| Compound | Symmetry | Functional | Theoretical band-gap energy [eV] |
|---|---|---|---|
| orthorhombic Au₉Ca₃Sb₂ | Immm, orthorhombic | r2SCAN | 0.00 |